Computed values

Within PBEsol, ErTiSi (P4/nmm) is found to have a cell volume V of 119.4 Å³, a number of formula units Z of 2 and a volume per atom of 19.90 Å³.

CuLaSiTa (#141) was studied in r2SCAN, where its cell volume V (Z = 8) equals 652.8 Å³.

Within vdW-DF-C09, CuIn$_{2}$NaSe$_{4}$ (#40) is found to have a unit cell volume of 867.5 Å³ and a number of atoms in the cell of 32.

L12 TiPd3 (Pm-3m) was studied in vdW-DF2, where its volume of the unit cell (Z = 1) equals 65.60 Å³.

Within PET-OMAD-S (machine-learned potential), LaAuGa2 (R-3m) is found to have a unit-cell volume (hexagonal axes) of 255.3 Å³ and a number of atoms in the cell of 12.

H$_{2}$ILa (#164) was studied in HSE06+D3, where its cell volume V equals 166.8 Å³ and its number of formula units Z equals 2.

Within PET-MAD-S 1.6+D3(BJ) (machine-learned potential), Ge$_{2}$HfO$_{8}$Zr (#25) is found to have a unit cell volume of 126.4 Å³ and a number of formula units Z of 1.

Within MACE-MPA-0 (machine-learned potential), Cu$_{2}$MgS$_{4}$Sn (#164) is found to have a cell volume of 189.4 Å³ and a number of formula units Z of 1.

Within PBEsol, GeSi (#51) is found to have a cell volume of 255.8 Å³, a number of atoms in the cell of 12 and a volume per atom of 21.31 Å³.

Within r2SCAN+D3(BJ)-ATM, HfMoV$_{4}$ (#216) is found to have a unit cell volume (24 atoms) of 358.1 Å³.

Within PBE, Rb2PtI6 (Fm-3m) is found to have a unit-cell volume of 1539 Å³, a number of atoms in the cell of 36 and a volume per atom of 42.76 Å³.

AgI (F-43m) was studied in r2SCAN+rVV10, where its cell volume (Z = 4) equals 276.9 Å³.